{"formula": "NaLiCdTiO4", "sg": "I-4", "xc": "SevenNet-l3i5+D3(BJ) (machine-learned potential)", "formation enthalpy [eV per atom]": -2.17}
{"formula": "Hf4ZnC3 (hafnium zinc carbide)", "sg": "P6_3/mmc", "xc": "r²SCAN", "energy width ΔE of the hyperbolic window [eV]": 0.05, "average interband ε₂ between 800 and 2500 nm": 33}
{"formula": "K3Ac3HfS8", "sg": "R-3m", "xc": "r2SCAN+rVV10", "electric field gradient Vzz at K [×10²¹ V/m²]": -1.37, "ηQ(K)": 0.58, "K quadrupolar coupling constant CQ (absolute value) [MHz]": 1.99, "K NQR frequency ν_NQR (highest line) [MHz]": 1.05, "electric field gradient Vzz at Ac [×10²¹ V/m²]": 24.4, "ηQ(Ac)": 0.30}
{"formula": "Ca-La-Pt compound CaLaPt4", "sg": "F-43m", "xc": "r²SCAN", "DOS at EF with SOC [per eV per atom]": 0.82, "cohesive energy including spin-orbit coupling [eV per atom]": 5.50}
{"formula": "Ti2NbSn", "sg": "Cmcm", "case": "interstitial Cl", "xc": "r²SCAN", "Eb of one added Cl atom [eV]": -0.86, "relaxation volume Ω_rel of an interstitial chlorine atom [Å^3]": 18.0, "change in total magnetic moment of the cell on adding one Cl atom [Bohr magnetons]": 0.00}
{"formula": "ThSiO4", "sg": "P2_1/c", "case": "p-type conduction", "xc": "HSE06 + spin-orbit coupling", "absolute Seebeck coefficient S(T = 600 K) at doping level N = 1e+18 cm⁻³ [μV/K]": 723, "absolute Seebeck coefficient S(T = 600 K) at doping level N = 1e+19 cm⁻³ [μV/K]": 524, "absolute Seebeck coefficient S(T = 600 K) at doping level N = 1e+20 cm⁻³ [μV/K]": 328, "absolute Seebeck coefficient S(T = 600 K) at doping level N = 1e+21 cm⁻³ [μV/K]": 146}
{"formula": "Mg3Al14O24 (magnesium aluminum oxide)", "sg": "Cm", "case": "Mg-on-Al antisite defect (Mg_{Al}), site 4b at 0.0 0.25 0.38", "xc": "r2SCAN with HSE06 band edges", "remark": "further charges may be stable", "ZPL position for electron capture by a center of charge 0 [eV]": 4.69, "lattice relaxation energy for electron capture by the 0 charge state [eV]": 1.35, "average phonon energy for electron capture in charge state 0 [meV]": 77, "S (Huang–Rhys, lower bound) for e⁻ capture at q = 0": 17.7, "classical CC-diagram barrier to nonradiative electron trapping by a defect of charge 0 [eV]": 2.06, "emission peak energy for radiative electron capture in charge state 0 [eV]": 3.33}
{"formula": "LaYO3 (lanthanum yttrium oxide)", "sg": "P2_1/m", "case": "p-type conduction", "xc": "HSE06 + spin-orbit coupling", "highest power factor normalised by the relaxation time at room temperature [×10¹⁰ W/(m K² s)]": 21, "highest power factor normalised by the relaxation time at 600 K [×10¹⁰ W/(m K² s)]": 33, "highest power factor normalised by the relaxation time at 900 K [×10¹⁰ W/(m K² s)]": 38}
{"formula": "ScNi3Ge2 (scandium nickel germanide)", "sg": "P6_3/mmc", "xc": "r²SCAN", "ε″ (interband, 3 eV)": 11, "ε″ (interband, 5 eV)": 8.1}
{"formula": "CoSb2O3Cl2", "sg": "P-1", "xc": "r2SCAN+U+rVV10 shifted to the HSE06 gap", "lowest photon energy with direct absorption coefficient α_dir ≥ 1 μm⁻¹ [eV]": 4.06, "theoretical optical absorption onset relative to Eg [eV]": 0.26, "lowest photon energy with direct absorption coefficient α_dir ≥ 10 μm⁻¹ [eV]": 4.44, "absorption coefficient at 589 nm from direct transitions [per μm]": 0.00, "theoretical maximum power conversion efficiency of a 0.5 μm thick solar cell from direct absorption [%]": 0.0}
{"formula": "Cs2KScB2O6", "sg": "P2_1", "case": "temperature: 300", "xc": "Boltzmann equation in PET-MAD, on a structure that the potential relaxed and DFT didn't", "MLIP-BTE fraction of phonon thermal conductivity arising from intermode tunneling at room temperature [%]": 40.99, "four-phonon scattering rate normalized to the total rate for heat-carrying phonons at room temperature (BTE with MLP force constants) [%]": 22.0, "Λ50 at room temperature (phonon BTE, MLIP) [nm]": 9.0, "lattice contribution to the a-axis thermal conductivity at room temperature (MLFF + BTE) [W/m-K]": 0.68, "phononic thermal conductivity κph parallel to the crystallographic b axis at room temperature from the BTE with a machine learning potential (MLP) [W/m-K]": 0.64, "c-axis phonon thermal conductivity κph at room temperature (Boltzmann transport equation, MLFF) [W/m-K]": 0.50}
{"formula": "Sr2Pd6CuSi (strontium palladium copper silicide)", "sg": "C2/m", "xc": "r²SCAN", "ε″ (interband, 3 eV)": 10, "ε″ (interband, 5 eV)": 4.0}
{"formula": "LaSn3(100) [Pm-3m]/IrSi(101) [Pnma] junction", "xc": "r2SCAN+rVV10", "work of separation per unit area [J m⁻²]": 2.33, "d_min (film–substrate) [Å]": 2.78, "work function of the film minus that of the substrate [eV]": -1.76}
{"formula": "Ca3Co4Sn13", "sg": "Pm-3n", "xc": "r²SCAN", "volume [A^3/atom]": 21.9}
{"formula": "Mg4CdS5", "sg": "P3m1", "xc": "r²SCAN", "4d orbital population per Cd atom (occupied states)": 10, "occupied Cd 4d band center relative to the valence band maximum [eV]": -7.43, "3p orbital population per S atom (occupied states)": 5.4, "occupied S 3p band center relative to the valence band maximum [eV]": -1.98}
{"formula": "PdPt3Te8", "sg": "C2/m", "xc": "r2SCAN+rVV10", "unscreened plasma energy of the conduction electrons [eV]": 3.95, "minimum Drude plasma frequency over polarization directions [eV]": 3.63, "lowest plasmon excitation energy [eV]": 19.01, "−ε′/ε″ (633 nm)": 0.29, "solar absorptance of an opaque sample [%]": 35, "daylight transmittance of a 10 nm film [%]": 17}